Calculated properties

Q: What does r2SCAN meta-GGA give for SrZr3O4F6 in Fm-3m (remark: without LO-TO splitting)?
A: The highest optical phonon frequency at Γ is 674 cm-1.

Task: estimate the r²SCAN+rVV10 result for NaTeI₄ in I4̄m2.
Answer: reflection dip wavelength λ_dip 420 nm and reflectance at the dip minimum 34 %

Q: What does r²SCAN+U and HSE06 give for SrCrIrO₆ in P312?
A: The total (electronic + ionic) dielectric constant is 13.0.

Q: What does r2SCAN meta-GGA give for Y₂O₂(SeO₄) in I4₁/acd?
A: The average on-site IFC (Y) is 222 N/m, the average on-site IFC (Se) is 885 N/m and the average on-site IFC (O) is 236 N/m.

Task: estimate the r2SCAN meta-GGA result for CrIr in Pnma.
Answer: density of states at the Fermi energy 0.84 per eV per atom

Task: estimate the r²SCAN+rVV10 result for BaAg2GeTe4 in I222.
Answer: bulk modulus B 30 GPa

Task: estimate the r²SCAN+rVV10 result for C₁₂H₂₂Si₂ in P2₁/c.
Answer: single-crystal elastic constant C46 -2.7 GPa

Task: estimate the HSEsol result for molybdenum oxide trifluoride in P2₁/c.
Answer: calculated direct band gap 3.30 eV, calculated band gap with SOC 3.08 eV, D_calc 3.87 g/cm^3 and energy above the convex hull of competing phases 1 meV/atom

Task: estimate the r2SCAN meta-GGA result for BeAl₂S₄ in I4̄2m (evaluated at temperature T = 300 K).
Answer: frequency below which phonons contribute 50% of κL in 100 nm grains 108 cm-1 and frequency below which phonons contribute 90% of κL in 100 nm grains 203 cm-1

Task: estimate the r²SCAN+rVV10 result for La₅C₂I₉ in P1̄.
Answer: maximum M2 (longitudinal acoustic mode) 201.33 10⁻¹⁵ s³/kg, maximum Brillouin figure of merit n⁷p²/(ρv) 2310.1 10⁻⁹ m² s/kg, mean refractive index change per unit pressure 66.16 10⁻³ per GPa and highest photoelastic stress coefficient 26.4 per TPa

Task: estimate the r2SCAN meta-GGA result for L21 Co₂MnAl.
Answer: R(450 nm) 54 %, R(550 nm) 47 %, R(633 nm) 44 % and R(650 nm) 44 %

Task: estimate the PET-OMAD-S (machine-learned potential) result for Al3P2As in Pmn21.
Answer: cell volume per atom 21.2 A^3/atom

Q: What does DFT (PBEsol) give for BaRhIrSn₂ in P4/nmm?
A: The electronic DOS in a window of about ±0.2 eV centered on the Fermi energy is 0.739 states/eV per atom, the G_VRH is 24.11 GPa, the Young's modulus E in the Hill approximation is 67.08 GPa, the second-order elastic constant C11 is 129.9 GPa, the second-order elastic constant C12 is 79.97 GPa and the second-order elastic constant C13 is 93.15 GPa.

Task: estimate the r²SCAN + SOC result for Ag₃P₁₁ in Cm (remark: The undoped crystal's own electrons and holes change the coefficient by 10 μV/K or more up to 10¹⁸ per cm³ at 900 K, and the second set's often at heavier doping and lower temperature too. Those values hang on the gap, and on giving electrons and holes the same relaxation time. r2SCAN usually makes a gap too narrow. HSE06 gives these bands a gap of 1.44 eV).
Answer: Seebeck coefficient S of the undoped material at 600 K 185 μV K⁻¹ and Seebeck coefficient S of the undoped material at 900 K 127 μV K⁻¹

Q: What does r²SCAN+rVV10 give for FeSe₂(101)/ZnGa₂Te₄(100)?
A: The interfacial work of separation is 0.418 J/m², the minimum interfacial distance is 2.58 Å and the interface dipole Δ is 0.374 eV.

Q: What does DFT (PBEsol) give for Ag₂ZnSnTe₄ in I4̄ (temperature: 300) (remark: without scattering by electrons)?
A: The lattice thermal conductivity along the most conductive direction at 300 K from the Boltzmann transport equation with PBEsol is 2.27 W/m-K, the PBEsol-BTE mean phonon thermal conductivity at 300 K neglecting phonon-isotope scattering is 2.27 W/m-K, the a-axis lattice thermal conductivity at 300 K (BTE, PBEsol) is 2.27 W/m-K, the κL along b at 300 K (BTE, PBEsol) is 2.27 W/m-K and the lattice thermal conductivity κl parallel to c at T = 300 K from Boltzmann transport calculations with the PBEsol functional is 2.22 W/m-K.

Q: What does r2SCAN meta-GGA give for CsAg(NO₃)₂ in C2/m?
A: The single-crystal elastic constant C46 is -0.9 GPa.

Task: estimate the r²SCAN+D3(BJ) result for a nanosheet of V₂Te₃ in C2/m (2L).
Answer: cleavage energy 0.47 J/m²

Task: estimate the r²SCAN + SOC result for TlPt₂Se₃ in P3̄m1 (remark: The undoped crystal's own electrons and holes change the coefficient by 10 μV/K or more up to 10¹⁸ per cm³ at 600 K and up to 10¹⁹ at 900 K, and the second set's often at heavier doping and lower temperature too. Those values hang on the gap, and on giving electrons and holes the same relaxation time. r2SCAN usually makes a gap too narrow. HSE06 gives these bands a gap of 0.92 eV).
Answer: intrinsic thermopower at 600 K with a scattering rate proportional to the density of states 264 μV K⁻¹ and intrinsic thermopower at 900 K with a scattering rate proportional to the density of states 150 μV K⁻¹

Q: What does r²SCAN+U+rVV10 give for MnGe₃Br₈ in R3̄m?
A: The energy above hull (E_hull) is 14 meV/atom and the D_calc is 4.39 g/cm^3.

Task: estimate the r²SCAN with HSE06's shift result for amorphous Al₀.₆₇Hf₀.₃₃Ox (remark: a learned potential made the glass).
Answer: calculated optical gap E_opt from Tauc extrapolation 5.893 eV and refractive index n at λ = 633 nm 1.842

Task: estimate the r2SCAN meta-GGA result for AuBiOSe in Cmme (using the AuBiOS cell parameters).
Answer: electronic DOS in a window of about ±0.2 eV centered on the Fermi energy 0.028 states/eV per atom

Task: estimate the optPBE-vdW result for Cd2SnS3 in P-3m1.
Answer: cell volume per atom 22.5 A^3/atom

Q: What does r²SCAN+rVV10 give for Na(110)/Ni₂Si(001)?
A: The interfacial work of separation is 1.63 J/m², the minimum interfacial distance is 2.72 Å and the contact potential difference Φ(film) − Φ(substrate) is -1.79 eV.

Task: estimate the r2SCAN meta-GGA result for Ce₅CO₄ in I4/m.
Answer: formation energy per atom -2.59 eV atom⁻¹

Task: estimate the r2SCAN meta-GGA result for N-phase sodium metaniobate (evaluated at temperature T = 300 K).
Answer: percentage ratio of third-order to harmonic forces under classical thermal sampling 16, percent 4-phonon contribution to τ⁻¹ of heat-carrying phonons 12 and tunnelling contribution as a percentage of thermal conductivity 16

Task: estimate the r²SCAN with HSE06 band edges result for interstitial O (Oᵢ) in Sr₆TiO₈ in Fm3̄m (under the most favorable growth conditions for the defect).
Answer: defect formation energy at the valence band maximum (q = +1) 0.25 eV, defect formation energy at the valence band maximum (q = 0) 1.00 eV, defect formation energy at the valence band maximum (q = -1) 3.55 eV and defect formation energy at the valence band maximum (q = -2) 6.27 eV

Q: What does r2SCAN meta-GGA give for SrPtIn₃ in I4mm?
A: The 5d orbital population per Pt atom (occupied states) is 9.2, the mean energy of the filled platinum 5d states measured from the Fermi level is -3.07 eV, the 5s orbital population per In atom (occupied states) is 1.2, the mean energy of the filled indium 5s states measured from the Fermi level is -5.58 eV, the 5p orbital population per In atom (occupied states) is 2.2 and the mean energy of the filled indium 5p states measured from the Fermi level is -2.86 eV.

Task: estimate the r²SCAN+rVV10 result for Ag(110)/CsBr(110).
Answer: minimum interfacial distance 2.94 Å and interface dipole Δ 1.35 eV

Task: estimate the r2SCAN meta-GGA result for Hf3Zr4TiN8 in R-3m.
Answer: N_5d(EF) of Hf in states/(eV·Hf atom) 0.34, N_4d(EF) of Zr in states/(eV·Zr atom) 0.57, N_3d(EF) of Ti in states/(eV·Ti atom) 1.15 and N_2p(EF) of N in states/(eV·N atom) 0.11

Q: What does HSE06 hybrid DFT give for ErI₂Br in C2/m (remark: 4f levels left out)?
A: The calculated energy band gap is 3.74 eV.

Q: What does r²SCAN + SOC give for electrons in BaCa(O2)2 in P-1?
A: The highest power factor normalised by the relaxation time at 300 K is 5.5 ×10¹⁰ W/(m K² s), the highest power factor normalised by the relaxation time at 600 K is 18 ×10¹⁰ W/(m K² s) and the highest power factor normalised by the relaxation time at 900 K is 32 ×10¹⁰ W/(m K² s).